- hexagonal ScTi (P-6m2), 1:1 superlattice: PBEsol+DMFT Sommerfeld coefficient 8.890 mJ/(mol K²)
- tetragonal TiGe2 (I4/mmm): PBEsol+DMFT Sommerfeld coefficient 7.365 mJ/(mol K²)
- monoclinic Ti2IrO5(100) slab (C2/m), 9.6 Å thick layer: PBEsol+DMFT Sommerfeld coefficient 7.584 mJ/(mol K²)
- epsilon-TiO, (10-10) in-plane biaxial strain of -1.6%: PBEsol+DMFT Sommerfeld coefficient 0.542 mJ/(mol K²)
- tetragonal NbSbTe (P4/nmm), in the PuSbTe lattice: PBEsol+DMFT Sommerfeld coefficient 11.607 mJ/(mol K²)
- cubic V3As (Pm-3n), in the V3P lattice: PBEsol+DMFT Sommerfeld coefficient 4.208 mJ/(mol K²)
- rhombohedral Ni2Ru3 (R-3m), in the Ni2Cu3 lattice: PBEsol+DMFT Sommerfeld coefficient 19.635 mJ/(mol K²)
- trigonal Nb3Mn8Zn (P3m1): PBEsol+DMFT Sommerfeld coefficient 33.72 mJ/(mol K²)
- Sr2YScNi4Zn2 (C222): PBEsol+DMFT Sommerfeld coefficient 14.17 mJ/(mol K²)
- orthorhombic IrNi3 (Imm2): PBEsol+DMFT Sommerfeld coefficient 35.992 mJ/(mol K²)
- monoclinic Ni3AgSn2Sb (Cm), (100) in-plane biaxial strain of +1.5%: PBEsol+DMFT Sommerfeld coefficient 8.883 mJ/(mol K²)
- tetragonal Nb2WGe2 (P4/mbm): PBEsol+DMFT Sommerfeld coefficient 7.645 mJ/(mol K²)
- tetragonal TaNbCo4Al6 (I4/mmm): PBEsol+DMFT Sommerfeld coefficient 21.74 mJ/(mol K²)
- NiCoSn4 (I422): PBEsol+DMFT Sommerfeld coefficient 7.278 mJ/(mol K²)
- Ca2Rh3As (R-3m): PBEsol+DMFT Sommerfeld coefficient 8.166 mJ/(mol K²)
- NiMgAs (F-43m): PBEsol+DMFT Sommerfeld coefficient 4.644 mJ/(mol K²)
- tetragonal TaPd (P4/nmm), (001) in-plane biaxial strain of +1.5%: PBEsol+DMFT Sommerfeld coefficient 2.326 mJ/(mol K²)
- hexagonal WRu3 (P6_3/mmc): PBEsol+DMFT Sommerfeld coefficient 11.156 mJ/(mol K²)
- hexagonal NbS (P-6m2), (10-10) in-plane biaxial strain of +1%: PBEsol+DMFT Sommerfeld coefficient 3.748 mJ/(mol K²)
- monoclinic FeRuIr4 (P2/m): PBEsol+DMFT Sommerfeld coefficient 25.176 mJ/(mol K²)
- La4CoBi2 (P21/m): PBEsol+DMFT Sommerfeld coefficient 11.228 mJ/(mol K²)
- ZrTiNbGa (Cmm2): PBEsol+DMFT Sommerfeld coefficient 11.392 mJ/(mol K²)
- tetragonal TiNi2Ga (P4/mmm): PBEsol+DMFT Sommerfeld coefficient 9.720 mJ/(mol K²)
- orthorhombic TiVTaC3 (Imm2): PBEsol+DMFT Sommerfeld coefficient 5.934 mJ/(mol K²)